| formula | symmetry | case | functional | remark | result | lab value |
|---|---|---|---|---|---|---|
| Cd2P2Se6 | R-3 | - | r²SCAN+D4 | - | density 5.04 g cm⁻³; decomposition energy ΔE_d (compound minus competing phases) -84 meV/atom | density = 5.03 g/cm³ (rhombohedral, experimental) |
| LaBiO2Te | I4mm | - | HSE | - | calculated direct band gap 1.87 eV | - |
| DyCrO4 | I41/amd | - | r²SCAN+U | 4f moments left out | magnetic moment 0.2 μB/atom | - |
| Y2Pt3Si | No. 11 | - | r²SCAN | - | density 11.39 g cm⁻³; decomposition energy ΔE_d (compound minus competing phases) 50 meV/atom; cohesive energy 6.24 eV atom⁻¹; density of states at the Fermi level 0.40 per eV per atom | - |
| CuNi2(HPO4)2(OH)2 | No. 14 | - | r²SCAN | - | maximum magnetic moment on an individual atom 1.68 Bohr magnetons; energetic preference for ferromagnetism over the lowest-lying alternative ordering -13 meV per magnetic atom | - |
| LaCrAs2 | P4/nmm | - | GGA-PBE | - | maximum magnetic moment on an individual atom 2.78 Bohr magnetons; volume magnetization μ_0M 0.00 T; magnitude of the spin polarisation of the Fermi-level density of states 0.0 %; energetic preference for ferromagnetism over the lowest-lying alternative ordering -286 meV per magnetic atom | - |
| Li2NiSb | No. 216 | - | r²SCAN | - | minimum ħω_p over polarizations 5.37 eV; solar-weighted absorptance of a planar surface 49 %; −ε_1/ε_2 at 633 nm 0.23; power reflection coefficient at 633 nm 29 %; visible light transmission (VLT) at 10 nm film thickness 81 %; 633 nm reflectivity contrast between light polarizations 0 points | - |
| CaC6 | Pm-3m | on the lattice of CaB6 | r²SCAN | - | mean nearest-neighbour distance 1.536 Å; mean bond length between the C site and its 5 nearest neighbours 1.869 Å | - |